* MgF₂·5H₂O (P1̄): r2SCAN+D3 magnetic moment 0.00 μB/formula unit
* rhombohedral PbCsF₃: r2SCAN+rVV10 magnetic moment per formula unit 0.00 μB
* LaIr2O6 (P-31m): DFT (r2SCAN) magnetic moment per formula unit 0.00 μB
* silver yttrium sulfide AgYS₂ (R3̄m): DFT (r2SCAN) net magnetic moment 0.00 μB per formula unit
* barium tungsten oxide Ba₁₃W₁₀O₃₉ (R3̄m): DFT (r2SCAN) (remark: the magnetic order is undecided) magnetic moment 0.38 μB/formula unit
* potassium manganese chloride K₂MnCl₅ (Pnma): r2SCAN+U net magnetic moment 0.00 μB per formula unit
* TaOsIr₂ intermetallic (P4/mmm): DFT-PBE magnetic moment 0.00 μB per formula unit
* Ba₂LiKGe₄Te (P4̄2m): r2SCAN+rVV10 total magnetic moment 0.00 μB per formula unit